First-principles data

According to r2SCAN+rVV10, monoclinic La₆SbP₂Te₃ in C2/m, no. 12 has a unit cell volume (24 atoms) of 763.4 Å³ and a volume per atom of 31.81 Å³. According to MACE-MPA-0 (machine-learned potential), orthorhombic VCo₃Ga₂ in Cmmm, no. 65 (remark: doubtful: it relaxed to a cell whose proportions differ from the given one's by over 8%) has a unit cell volume of 143.7 Å³ and a number of atoms in the cell of 12. At the DFT-PBEsol level, LuPt4P2 in P42/mnm shows a unit cell volume (14 atoms) of 221.0 Å³. According to CHGNet 0.3.0 (machine-learned potential), α-PbO2-type magnesium fluoride has a unit cell volume (Z = 4) of 134.1 Å³. According to DFT-HSE06, Li2RaGeSe4 in I-42m has a unit cell volume (Z = 2) of 427.9 Å³. According to r2SCAN+U, monoclinic nickel dichromate in P2₁, no. 4 has a unit cell volume of 299.0 Å³ and a number of atoms in the cell of 20. At the r2SCAN+rVV10 level, monoclinic MoSnS₄ in P2/m, no. 10 shows a unit cell volume of 125.4 Å³ and a number of formula units Z of 1. According to r2SCAN+D3(BJ), trigonal ordered Ta₀.₂₅Nb₀.₇₅S₂ in P3̄m1, no. 164 has a unit cell volume (12 atoms) of 232.4 Å³ and a volume per atom of 19.37 Å³. According to DFT-PBEsol, tetragonal MgZnGe₂Sb₄ in I4̄, no. 82 has a unit cell volume of 474.7 Å³ and a number of formula units Z of 2. According to AM05, cubic silicon nitride has a unit cell volume (56 atoms) of 466.0 Å³. At the DFT-HSE06 level, Ge2Se3 in P-31m shows a unit cell volume (Z = 2) of 327.3 Å³. According to PET-OMat-S (machine-learned potential), trigonal ordered Hg₀.₂₅Cd₀.₇₅Se₀.₇₅Te₀.₂₅ in P3m1, no. 156 has a unit cell volume of 253.1 Å³, a number of atoms in the cell of 8 and a volume per atom of 31.63 Å³. According to vdW-DF3-opt2, FeSi-type OsSi in P213 has a unit cell volume of 109.0 Å³ and a number of formula units Z of 4. At the DFT-PBEsol level, ReCoP in Pnma shows a unit cell volume of 139.1 Å³ and a number of atoms in the cell of 12. At the DFT-r2SCAN level, triclinic Mg₅Al₆O₁₄ in P1̄, no. 2 shows a unit cell volume (50 atoms) of 469.0 Å³. At the PET-OMat-S (machine-learned potential) level, RuSi2 in I4/mmm shows a unit cell volume of 80.12 Å³ and a number of formula units Z of 2. According to r2SCAN+D3(BJ)-ATM, monoclinic ordered Si₀.₅Ge₂.₅Sb₄ in Cc, no. 9 has a unit cell volume (56 atoms) of 1719 Å³. At the DFT-r2SCAN level, monoclinic Ti₅Al₂ in C2/m, no. 12 shows a unit cell volume (14 atoms) of 233.9 Å³. According to DFT-PBEsol, PbSn2S2Se in Cmc21 has a unit cell volume (Z = 4) of 623.9 Å³. At the DFT-r2SCAN level, orthorhombic platinum digermanide in Pnnm, no. 58 shows a unit cell volume of 106.3 Å³, a number of formula units Z of 2 and a volume per atom of 17.71 Å³. According to vdW-DF-C09, tetragonal Rh₃IrAl₄ in P4/mmm, no. 123 has a unit cell volume of 107.3 Å³, a number of atoms in the cell of 8 and a volume per atom of 13.41 Å³. According to LAK, tetragonal HfTi₂N₃ in I4/mmm, no. 139 has a unit cell volume (Z = 2) of 126.8 Å³. According to DFT-r2SCAN, tetragonal La₂Pt₄Zn₃Al in P4̄m2, no. 115 has a unit cell volume (Z = 1) of 192.4 Å³. According to DFT-PBEsol, orthorhombic Ca₂MgTeS₂ in Immm, no. 71 has a unit cell volume of 281.5 Å³, a number of atoms in the cell of 12 and a volume per atom of 23.46 Å³.